Simulation summary

- TiSn3Ge8Te12 in Cm: r2SCAN+rVV10 magnetic moment 0.00 μB/atom
- LiFeO₂ in Pna2₁: r2SCAN+U magnetic moment 0.00 μB/atom
- VCuCd2 in P4/mmm: DFT-PBEsol (remark: not the ground state) magnetic moment 0.49 μB/atom
- La₄YTe₇ in C2/m: r2SCAN+rVV10 magnetic moment 0.00 μB/atom